- RhNi<sub>3</sub> (I4/mmm): r2SCAN magnetic moment 3.21 μB per formula unit
- K3V(O2)4 (I-42m): r2SCAN total magnetic moment 0.00 μB per formula unit
- TiNbO2 (P4mm): r2SCAN net moment per formula unit 0.19 μB
- FeCo<sub>5</sub>Ga<sub>6</sub> (Immm): r2SCAN magnetic moment 0.00 μB/formula unit
- Ba2Ag2CoO2Se2 (I4/mmm): N12 (remark: other calculations of this phase find no net moment) total magnetic moment per formula unit 2.20 μB
- Hf<sub>4</sub>Ta<sub>3</sub>Hg<sub>2</sub>B<sub>12</sub> (P-3m1): r2SCAN net magnetic moment 0.00 μB per formula unit
- Lu17Al6HfO36 (P1): r2SCAN (remark: the magnetic order is undecided) net moment per formula unit 1.00 μB
- Hf<sub>4</sub>MnRu<sub>5</sub> (P4/mmm): r2SCAN net magnetic moment 0.00 μB per formula unit
- Sc<sub>9</sub>Te<sub>2</sub> (Cmc2<sub>1</sub>): r2SCAN total magnetic moment 0.1 μB per formula unit
- La2MnIr3As4 (P-4m2): HSE06 (remark: other calculations of this phase find no net moment) total spin moment 4.23 μB/formula unit
- SrSc3HfInCON (Cmcm): r2SCAN (remark: the magnetic order is undecided) magnetic moment 0.39 μB per formula unit
- BiAsTeSe<sub>2</sub> (P2<sub>1</sub>/c): r2SCAN+D4 total magnetic moment per formula unit 0.00 μB
- NiAlP (F-43m): r2SCAN total spin moment 0.00 μB/formula unit
- LaAl<sub>3</sub>P<sub>4</sub> (Ama2): r2SCAN total magnetic moment 0.00 μB per formula unit
- UIrAl (P-62m): r2SCAN total magnetic moment 0.00 μB per formula unit
- LiCrS2 (C2/m): PBEsol total spin moment 0.00 μB per formula unit
- La<sub>3</sub>ZnO (Imma): r2SCAN total magnetic moment 0.00 μB per formula unit
- KNaBe<sub>2</sub>F<sub>6</sub> (P1): r2SCAN+rVV10 total magnetic moment 0.00 μB per formula unit
- Y<sub>2</sub>ZrN<sub>2</sub>S<sub>2</sub> (P2/m): r2SCAN+rVV10 total spin moment 0.00 μB per formula unit
- Bi<sub>2</sub>OS<sub>2</sub> (P4/nmm): HSE06+D3 magnetic moment per formula unit 0.00 μB
- Ag<sub>2</sub>CuPSe<sub>4</sub> (I-4): HSE06 magnetic moment 0.00 μB/formula unit
- hexagonal perovskite Ba<sub>5</sub>Nb<sub>4</sub>O<sub>15</sub>: r2SCAN+rVV10 net magnetic moment 0.00 μB/formula unit
- CsGeI<sub>3</sub> (Cmc2<sub>1</sub>): r2SCAN+rVV10 net moment m per formula unit 0.00 Bohr magnetons
- CsSc<sub>2</sub>S<sub>3</sub> (P-3m1): PBEsol net magnetic moment 0.00 μB/formula unit
- BaMgSn<sub>3</sub> (Pnma): r2SCAN total spin moment 0.00 μB per formula unit
- AgPS (I-4): r2SCANh total magnetic moment 0.00 μB per formula unit
- La<sub>5</sub>Pd<sub>2</sub>Ga<sub>3</sub> (Cmcm): r2SCAN magnetic moment per formula unit 0.00 μB
- K2CoSnO4 (I-4): r2SCAN+U net moment m per formula unit 3.00 Bohr magnetons
- NaMg<sub>2</sub>Ta<sub>3</sub>Re<sub>2</sub> (P4/mmm): r2SCAN net moment per formula unit 0.00 μB
- Ba<sub>4</sub>MnFe<sub>3</sub>O<sub>12</sub> (Im-3): PBE magnetic moment 9.0 μB/formula unit
- AcVO<sub>4</sub> (P2<sub>1</sub>/c): r2SCAN+U magnetic moment 0.00 μB per formula unit
- ScFe<sub>6</sub>Ge<sub>4</sub> (R-3m): r2SCAN+rVV10 (remark: not the ground state) total magnetic moment 15.75 μB per formula unit